Computed values

tetragonal Ag2ZnSiSe4 (space group I-4), point defect Li_Zn
functional: r2SCAN with HSE06 band edges
transition level ε(0/−) measured from the VBM: 0.18 eV
transition level ε(0/−) measured down from the CBM: 1.79 eV

monoclinic C7H6N4Zn (space group C2/c)
functional: r2SCAN and r2SCAN+rVV10
high-frequency dielectric constant ε∞: 2.53
ε_ionic: 0.45
refractive index n: 1.59
n_max − n_min: 0.148
reflectance R (hν < Eg): 0.052
αe: 17.0 Å³ per formula unit

BeZn3Se4 (space group Pm), +0.8% biaxial strain in the (010) plane
functional: r²SCAN
remark: without LO-TO splitting
highest Γ-point phonon frequency: 458 cm^-1

cubic Y4AuGa12 (space group Im-3m)
functional: r²SCAN
real part ε1 of the complex permittivity for 633 nm light: -9.5
Im(ε) at 633 nm: 32

tetragonal Yb2Eu2Bi2O (space group I4/mmm), (001)-plane biaxial strain: +3%
functional: r²SCAN
remark: doubtful: the average over energy may be far from the value at the Fermi level itself, and can even change the other way
average DOS within approximately ±0.2 eV of the Fermi level: 0.768 states/eV per atom

tetragonal Mg2HgZnS4 (space group I-42m), point defect V_S
functional: HSE06
remark: further charges may be stable
transition level ε(2+/0) measured from the VBM: 1.43 eV
transition level ε(2+/0) measured down from the CBM: 1.36 eV

tetragonal CdHg4S2Se3 (space group I-4m2)
functional: TASK
remark: doubtful: the gap is so narrow that the bands may be inverted
directional harmonic mean hole mass ⟨1/mh*⟩⁻¹: 0.076 m_e

cubic Ge7PF32 (space group I-43m)
functional: optB86b-vdW
volumetric mass density: 3.01 g/cc
energy relative to competing phases: 70 meV atom⁻¹
total DOS at the Fermi energy: 0.08 per eV per atom

cubic Cs2PrNpO6 (space group Fm-3m)
functional: HSE06
remark: 4f levels left out
calculated bandgap energy: 3.03 eV

ZnC4N2S4O8F12 (space group P21/c)
functional: r2SCAN+rVV10
second-order elastic constant C46: -3.1 GPa

tetragonal VMnPd6 (space group P4/mmm)
functional: r²SCAN
net spin moment: 0.00 Bohr magnetons per atom

orthorhombic MgZr5Ir6 (space group Immm)
functional: r²SCAN
V/N: 17.3 A^3/atom

monoclinic Mn3Si3O10 (space group C2/c)
functional: r2SCAN+U
effective mass of electrons along the crystallographic c axis: 4.5 m_e
electron effective mass along the b axis: 25 m_e
effective mass of electrons normal to the (100) plane: 43 m_e

monoclinic vanadium sesquioxide, migration of the oxygen vacancy, ion charge: -2, path: the easiest that leads in all three directions
functional: r2SCAN+U on a learned potential's paths
3D migration barrier: 1.17 eV

SrYAgSe3 (space group Cmcm)
functional: r2SCAN+rVV10 shifted to the HSE06 gap
zero-frequency electronic refractive index: 2.57
high-frequency dielectric constant ε∞: 6.63
n at 589 nm: 2.78
static electronic birefringence: 0.030
birefringence at 589 nm: 0.046
threshold energy for direct absorption of 1 per micrometer: 2.52 eV

film of L12 Ni3Si (111) on tetragonal LaCuOSe (101)
functional: r2SCAN+rVV10
shortest interatomic distance across the interface: 1.94 Å
interface dipole barrier: 1.41 eV

tetragonal beryllium telluride (space group P42/mnm), point defect S_Te, 1/16 substitution
functional: SevenNet-l3i5 (machine-learned potential)
ΔE_sub: -0.92 eV

hexagonal Hf6RuGa2 (space group P-62m)
functional: r²SCAN
shortest Hf–Ru distance: 2.63 Å
shortest Hf–Ga distance: 2.91 Å

tetragonal ZrPt7Ge2 (space group I4/mmm)
functional: r²SCAN
avg. Im ε_inter for λ from 800 to 2500 nm: 23

tetragonal Ta2W9Mo (space group I4/mmm), neutral point defect V_W (site 1 of 4), 24 atoms per supercell
functional: r²SCAN
average nearest-neighbor outward relaxation at the defect site: -0.042 Å
maximum change in position of a host atom: 0.116 Å

trigonal Ag4PtAu (space group P-3m1), 2/2 superlattice
functional: r²SCAN
V/N: 16.9 A^3/atom

Sr3Sc2O6 (space group I4/mmm), -2.4% biaxial strain in the (001) plane
functional: PBEsol
average in-plane stress (σxx + σyy)/2 (tensile > 0): -6.065 GPa

rutile iron(II) fluoride (space group P42/mnm)
functional: r2SCAN+U
n-type DOS effective mass: 0.53 m_e
Nc at 300 K: 9.7e+18 cm⁻³
energy of the next same-spin conduction band above the lowest conduction band: 0.65 eV
mh*: 37 m_e
DOS effective mass m*_DOS (holes): 36 m_e
Nv at 300 K: 5.5e+21 cm⁻³

trigonal SrLaPt2P2 (11-20) surface (space group P-3m1), film thickness 4.1 Å
functional: r2SCAN+SOC
remark: doubtful
average DOS within approximately ±0.2 eV of the Fermi level: 0.383 states/eV per atom

Ta3W2 (space group I4/mmm)
functional: r²SCAN
resistivity–mean free path product along the worst axis: 9.74 ×10⁻¹⁶ Ω m²

rhombohedral BaSb2As2O11 (space group R-3m)
functional: MS0
V/N: 15.7 A^3/atom

tetragonal Be2BPN4 (1 0 2) surface (space group I-42m)
functional: r²SCAN
surface formation energy: 2.53 J/m2

film of tetragonal NbAs (001) on monoclinic HfO2 (10-1)
functional: r2SCAN+rVV10
shortest interatomic distance across the interface: 1.98 Å

tetragonal PdCuAu (space group I4mm)
functional: r²SCAN
imaginary dielectric function ε2 (interband only) at 3 eV: 9.1
imaginary dielectric function ε2 (interband only) at 5 eV: 4.8

tetragonal PdInTaO6 (space group P42nm)
functional: r²SCAN
calculated lowest direct bandgap: 1.49 eV
calculated energy gap including spin-orbit interaction: 1.21 eV

monoclinic CaGa2TeO6 (space group C2/c), holes
functional: r2SCAN + spin-orbit coupling
Seebeck coefficient at 600 K and a carrier concentration of 1e+18 cm⁻³: 807 μV/K
Seebeck coefficient at 600 K and a carrier concentration of 1e+19 cm⁻³: 609 μV/K
Seebeck coefficient at 600 K and a carrier concentration of 1e+20 cm⁻³: 410 μV/K
Seebeck coefficient at 600 K and a carrier concentration of 1e+21 cm⁻³: 211 μV/K

Sr2GaRuO6 (space group C2/m), (11-2) surface
functional: r²SCAN
surface formation energy: 1.31 J/m2